DFT results

SrCaCrF7 (No. 62); r²SCAN+U and HSE06; strongest infrared line 491 cm-1; strongest infrared line's intensity 546 km/mol; total infrared intensity 2794 km/mol; highest polar longitudinal frequency 636 cm-1
Nd3BeCrS7 (No. 173); r²SCAN and HSE06; strongest infrared line 164 cm-1; strongest infrared line's intensity 1084 km/mol; total infrared intensity 6004 km/mol; highest polar longitudinal frequency 547 cm-1